Simulation summary

Ba2TaSbO6 (Fm-3m) | r²SCAN+rVV10 | ¹²¹Sb Mössbauer quadrupole coupling: 0.00 mm/s
Cs3SbBr6 (Fm-3m, No. 225) | r²SCAN+rVV10 | ¹²¹Sb Mössbauer quadrupole coupling: 0.00 mm/s
SbBr3 (Cmcm, No. 63) | r²SCAN+rVV10 | ¹²¹Sb Mössbauer quadrupole coupling: 1.26 mm/s
RbMgSbCl6 (F-43m, No. 216) | r²SCAN+rVV10 | ¹²¹Sb Mössbauer quadrupole coupling: 0.00 mm/s